{"formula": "Sr3Ca2Sb3", "sg": "P63/mcm", "xc": "r2SCAN+rVV10", "electrons outside the atoms per formula unit": 0.35}